Within r²SCAN+rVV10, BaHPO4·H2O (space group P1) is found to have a mean atomic volume of 11.2 Å³ per atom.